Computed values

barium zinc oxide BaZnO2 (space group P4/nmm, No. 129) by hybrid DFT (HSE06) => theoretical electronic band gap 3.5 eV
Ba3In3Sn (space group C2/m) by DFT (r2SCAN) => theoretical electronic band gap 0.0 eV